Computed values

With r2SCAN+rVV10, we obtain for Hg2ZnSe3 (Cc) a formation energy of -0.42 eV/atom. Calculations on BaZnOS (Cmcm) with vdW-DF2 yield a formation energy of -2.02 eV/atom.